With PET-MAD-S 1.6 (machine-learned potential), we obtain for InCu (No. 194) (20 GPa) a frequency of the lowest Γ-point optical mode (negative values denote imaginary frequencies) of 143.2 1/cm.

With PBEsol, we obtain for ordered In0.6Al0.4As0.6P0.4 (No. 160) a frequency of the lowest Γ-point optical mode (negative values denote imaginary frequencies) of 33.66 1/cm, a Tr(κ_L)/3 at 300 K of 14.16 W/(m K), a κ_L (⊥ c, 300 K) of 16.68 W/(m K) and a directionally averaged lattice thermal conductivity at 300 K without isotope scattering of 14.18 W/(m K).

Calculations on InAl2N3 (No. 36) with r²SCAN yield a frequency of the lowest Γ-point optical mode (negative values denote imaginary frequencies) of 132.5 1/cm, a Tr(κ_L)/3 at 300 K of 62.25 W/(m K) and a directionally averaged lattice thermal conductivity at 300 K without isotope scattering of 62.46 W/(m K).

Calculations on AlIn3N2PAs (P1) (-2% uniaxial strain along [001]) with r²SCAN yield a frequency of the lowest Γ-point optical mode (negative values denote imaginary frequencies) of 82.13 1/cm.

With GAM, we obtain for HfFeSi (No. 129) (remark: doubtful: it relaxed to a cell whose proportions differ from the given one's by over 8%) a frequency of the lowest Γ-point optical mode (negative values denote imaginary frequencies) of 122.8 1/cm.

With PBEsol, we obtain for Co2SnGe2 (P-3m1) a frequency of the lowest Γ-point optical mode (negative values denote imaginary frequencies) of 52.94 1/cm.

With PET-OMat-S (machine-learned potential), we obtain for CdGaAsSe (No. 160) a frequency of the lowest Γ-point optical mode (negative values denote imaginary frequencies) of 43.13 1/cm.

With r²SCAN, we obtain for ordered Al0.25In0.75P0.75Sb0.25 (No. 6) (+2.4% [100] uniaxial strain) a frequency of the lowest Γ-point optical mode (negative values denote imaginary frequencies) of 47.59 1/cm.

With PBEsol, we obtain for Y3Zr (No. 221) a frequency of the lowest Γ-point optical mode (negative values denote imaginary frequencies) of 106.2 1/cm, an EPC constant λ of 0.509 and an electronic mean free path at T = 300 K of 3.514 nm.

Calculations on In5NP2As2 (No. 160) (-0.8% (0001) biaxial strain) with MACE-MPA-0 (machine-learned potential) yield a frequency of the lowest Γ-point optical mode (negative values denote imaginary frequencies) of 33.29 1/cm.

With PBEsol, we obtain for In2GeTe (I-42d) (-1.6% biaxial strain in the (001) plane) a frequency of the lowest Γ-point optical mode (negative values denote imaginary frequencies) of 35.46 1/cm.

Calculations on V3Cr (No. 123) with PBEsol yield a frequency of the lowest Γ-point optical mode (negative values denote imaginary frequencies) of 152.1 1/cm.

With r²SCAN, we obtain for Sr3InO (No. 221) (with the lattice vectors of Ba3InO) a frequency of the lowest Γ-point optical mode (negative values denote imaginary frequencies) of -49.09 1/cm.

Calculations on Ba2HgIn (No. 225) with PET-OMAD-S (machine-learned potential) yield a frequency of the lowest Γ-point optical mode (negative values denote imaginary frequencies) of 35.41 1/cm.

Calculations on ZnGa2SiN4 (I-42m) (on the lattice of ZnGa2GeN4) with PBEsol yield a frequency of the lowest Γ-point optical mode (negative values denote imaginary frequencies) of 175.8 1/cm, a one-third of the trace of the high-frequency dielectric tensor of 5.767, a n_∞ (orientational average) of 2.401 and a birefringence Δn (n_e − n_o) of -0.004.

With PBEsol, we obtain for MgMn2B2 (I4/mmm) a frequency of the lowest Γ-point optical mode (negative values denote imaginary frequencies) of 248.2 1/cm.

Calculations on La2FeSn (No. 62) with MACE-MPA-0 (machine-learned potential) (remark: doubtful: it relaxed to a cell whose proportions differ from the given one's by over 8%) yield a frequency of the lowest Γ-point optical mode (negative values denote imaginary frequencies) of 38.07 1/cm.

With PBEsol, we obtain for ordered Cd0.2Zn0.8S0.6Te0.4 (No. 160) (+1.5% (11-20) biaxial strain, out-of-plane dimension fixed) a frequency of the lowest Γ-point optical mode (negative values denote imaginary frequencies) of 29.12 1/cm.

Calculations on LuRhAu2 (P4/mmm) (on the lattice of ScRhAu2) with PBEsol yield a frequency of the lowest Γ-point optical mode (negative values denote imaginary frequencies) of 113.4 1/cm.

Calculations on Cu2SiSe3 (No. 36) with r²SCAN yield a frequency of the lowest Γ-point optical mode (negative values denote imaginary frequencies) of 51.01 1/cm, a Tr(κ_L)/3 at 300 K of 4.151 W/(m K) and a directionally averaged lattice thermal conductivity at 300 K without isotope scattering of 4.202 W/(m K).

Calculations on La2PSe (No. 123) with PBEsol yield a frequency of the lowest Γ-point optical mode (negative values denote imaginary frequencies) of 82.08 1/cm, a phonon contribution to the basal-plane electrical resistivity at 300 K of 17.98 micro-ohm cm, a c-axis resistivity due to electron-phonon scattering at 300 K of 18.08 micro-ohm cm, an EPC constant λ of 0.236 and an electronic mean free path at T = 300 K of 11.05 nm.

Calculations on V3Hf4Ga (No. 47) with MACE-MPA-0 (machine-learned potential) yield a frequency of the lowest Γ-point optical mode (negative values denote imaginary frequencies) of 47.14 1/cm.

Calculations on In3SbTe2 (Immm) (at 0.5 GPa) with PET-OMat-S (machine-learned potential) yield a frequency of the lowest Γ-point optical mode (negative values denote imaginary frequencies) of 31.93 1/cm.

Calculations on SrCaAuSb (F-43m) (+1.5% uniaxial strain along [100], other dimensions held) with r²SCAN yield a frequency of the lowest Γ-point optical mode (negative values denote imaginary frequencies) of 38.88 1/cm.